Simulation summary

According to r2SCAN, Co2P [Fm-3m] has a volume of the conventional unit cell (12 atoms) of 133.1 Å³.